We ran HSE06 on LiCaN (space group Pnma) and found that its theoretical least direct gap is 2.40 eV and its theoretical band gap with spin-orbit coupling is 2.40 eV. We ran r2SCAN on monoclinic K1 N3 Np1 O11 (space group C2/c) and found that its theoretical least direct gap is 1.09 eV and its theoretical band gap with spin-orbit coupling is 0.81 eV. When rhombohedral Dy3 Na3 Se8 Sn1 (space group R3̄m) is calculated with r2SCAN+rVV10 (remark: 4f levels left out), the theoretical least direct gap is 0.38 eV. We ran HSE06 on tetragonal B1 Mg3 N3 (space group P4/mmm) and found that its theoretical least direct gap is 1.50 eV and its theoretical band gap with spin-orbit coupling is 1.26 eV. When Rh2O3(II)-type Fe₂O₃ is calculated with HSE06, the theoretical least direct gap is 3.16 eV. In the lab, Fe2O3 (corundum, R-3c) shows a smallest direct gap of 2.58 eV (photoelectrochemical spectral response). We ran HSE06 on tetragonal Ge1 Se2 (space group I4̄2d) and found that its theoretical least direct gap is 2.81 eV, its density is 4.45 g/cm³ and its energy above competing phases is 25 meV/atom. Experimentally, Ge1 Se2 (P21/c) has a band gap of 2.5 eV (crystalline). Experimentally, Ge1 Se2 (orthorhombic) has a density of 4.345 g/cm³. When orthorhombic Ba1 Rb1 S4 Ta1 (space group Pnma) is calculated with HSE06, the theoretical least direct gap is 3.39 eV, the theoretical band gap with spin-orbit coupling is 3.36 eV and the theoretical least direct gap with spin-orbit coupling is 3.39 eV. When Fr4Pd(PO4)2 (space group P-1) is calculated with HSE06, the theoretical least direct gap is 3.96 eV, the theoretical band gap with spin-orbit coupling is 3.94 eV and the theoretical least direct gap with spin-orbit coupling is 3.96 eV.